Compound, Space group, Theory, Remark, Result
AuGaIn2Sb4, R3m, PET-OMat-S (machine-learned potential), -, "cell volume (hexagonal axes, Z = 3) 795.2 Å³; volume per atom 33.13 Å³"
SeZr, Cmcm, r²SCAN, -, cell volume 159.8 Å³; number of atoms in the cell 8
TiNb7, P2/m, GGA-PBE, -, cell volume (Z = 1) 143.3 Å³
RuSi4P4, P1, r²SCAN, -, cell volume 151.4 Å³; number of atoms in the cell 9
Pd2SnTi2, P4/mbm, r²SCAN, -, cell volume 169.8 Å³; number of formula units Z 2
sphalerite TeZn, -, GGA-PBE, -, cell volume (8 atoms) 236.0 Å³
Br2Cl4K2Te, I4/mmm, GGA-PBEsol, -, cell volume (Z = 2) 542.2 Å³
AgAl3Fe2, P4/mmm, GGA-PBEsol, -, cell volume 77.55 Å³; number of atoms in the cell 6
BaAgGa3, I4mm, GGA-PBEsol, -, cell volume (Z = 2) 222.4 Å³; volume per atom 22.24 Å³
TaInS2, P-6m2, GGA-PBEsol, -, cell volume (4 atoms) 80.92 Å³
layered LiNiO2, -, GGA-PBEsol, -, cell volume (hexagonal axes) 98.94 Å³; number of formula units Z 3
Han purple (BaCuO6Si2), I4/mmm, r²SCAN, -, cell volume 555.6 Å³; number of formula units Z 4
Heusler Co2GeMn, -, GGA-PBEsol, -, cell volume (16 atoms) 180.6 Å³
Au3Mn2, I4/mmm, r²SCAN, not the ground state, cell volume (Z = 2) 166.8 Å³
BaLaMn2O6, P4/mmm, PBE+U, -, cell volume 123.6 Å³; number of formula units Z 1
AlCl6Mn, C2/m, r2SCAN+rVV10, -, cell volume (Z = 4) 713.4 Å³
CoMnS2, P-3m1, GGA-PBEsol, -, cell volume 49.49 Å³; number of atoms in the cell 4
Ca2MgSe3, Immm, PET-MAD-S 1.6 (machine-learned potential), -, cell volume 292.1 Å³; number of atoms in the cell 12
In3PSTe, P3m1, TM, -, cell volume 140.3 Å³; number of formula units Z 1; volume per atom 23.38 Å³
AsBrZn2, P3m1, DFT-LDA, -, cell volume (4 atoms) 96.09 Å³
Ruddlesden–Popper O7Sr3Ti2, -, r2SCANh, -, cell volume (24 atoms) 307.4 Å³
K3Mo3O12Sc, Pca2_1, r²SCAN, -, cell volume 1393 Å³; number of formula units Z 4; volume per atom 18.33 Å³
CrMnB8, C2/m, PET-OMat-S (machine-learned potential), -, cell volume (Z = 2) 146.7 Å³; volume per atom 7.337 Å³
GaLaTe2, P2_1/m, r²SCAN, -, cell volume 239.5 Å³; number of formula units Z 2